First-principles data

compound  space group  functional  energy above hull (E<sub>hull</sub>) [meV atom⁻¹]  cohesive energy [eV atom⁻¹]  density of states at the Fermi energy [per eV per atom]  unrenormalized Sommerfeld coefficient γ<sub>0</sub> [mJ/(mol K²)]  density ρ [g cm⁻³]  formation energy with SOC [eV atom⁻¹]
Pt9In2Al  P4/mmm  r²SCAN  7  5.49  0.71  19.9  17.75  -0.495